First-principles data

DFT (LDA) run on LuFeNO (P4/mmm) finished: density of states within about 0.2 eV of the Fermi level = 0.751 states/eV per atom, mean Fermi velocity = 2.460 10⁵ m/s, spin polarisation near the Fermi level = -71.43 %, largest spin moment on one atom = 3.249 μB
DFT-r2SCAN run on Ag5Zn2Ga5 (C2/m) finished: elastic constant (C46) = -10.7 GPa
r2SCAN+rVV10 with HSE06 band edges run on F-43m CuI(100) on F-43m CdSe(100), fit 3 (remark: not checked against measurements) finished: valence offset (film less substrate) = 1.04 eV, conduction offset (film less substrate) = 2.21 eV
r2SCAN+rVV10 run on CsAmCl3 (P4/mbm) finished: energy above hull = 24 meV/atom, cohesive energy = 3.93 eV/atom, density = 4.71 g/cm³, formation energy with spin-orbit coupling = -2.420 eV/atom
vdW-DF3-opt1 run on Rb3Sc3TeSe5 (Cm) (remark: doubtful: it includes the strain energy of another functional's geometry) finished: energy of formation = -1.64 eV per atom
r2SCAN+U run on Rb2WF7 (C2/c) finished: nearest neighbours (W–F) = 1.92 Å, nearest neighbours (Rb–F) = 2.73 Å
DFT-HSE06 run on PdSnF6 (R-3m) finished: volume = 13.3 Å³ per atom
r2SCAN+SOC run on TaV3Ga2C2 (P3m1) finished: density of states within about 0.2 eV of the Fermi level = 0.548 states/eV per atom
optB86b-vdW run on half-Heusler MnPtSn finished: energy of formation = -0.28 eV per atom
DFT-r2SCAN run on Yb2RhIrO6 (C2/m) finished: states at the Fermi level = 0.74 per eV per atom
DFT-r2SCAN run on InGaZnO4 (P2/m), vacancy of In next to a vacancy of O, an ordered alloy finished: transition level above valence band (0/-1) = 0.30 eV
r2SCAN+rVV10 run on SiSe (Imma) finished: energy above hull = 66 meV/atom, cohesive energy = 4.07 eV/atom, density = 3.38 g/cm³
DFT-r2SCAN run on YbSn3(110) (Pm-3m), outermost layer 2 Sn, subsurface YbSn and, on the other side, outermost layer YbSn, subsurface 2 Sn finished: mean surface energy = 0.63 J/m², mean tensile surface stress averaged over directions = 0.3 N/m
DFT-r2SCAN run on La2YRh4Sb3 (P-4m2) finished: states at Fermi level with spin-orbit coupling = 0.62 per eV per atom
DFT-r2SCAN run on TaNbPd (I4mm) finished: interband ε2 (0.5 eV) = 39, interband ε2 (0.75 eV) = 41, interband ε2 (1 eV) = 47, interband ε2 (1.25 eV) = 48, interband ε2 (1.5 eV) = 37, interband ε2 (2 eV) = 28
DFT-r2SCAN run on Ti2Co3Ge (P63/mmc) finished: quadrupole coupling size (Co) = 29.8 MHz, highest NQR line (Co) = 6.30 MHz, field gradient Vzz (Ge) = -5.75 ×10²¹ V/m², field gradient's asymmetry (Ge) = 0.00, quadrupole coupling size (Ge) = 27.3 MHz, highest NQR line (Ge) = 4.54 MHz